Simulation summary

At the DFT (r2SCAN) level, C1 Hf2 N3 Zr2 in R-3m, rhombohedral shows a heat of formation of -1.80 eV/atom.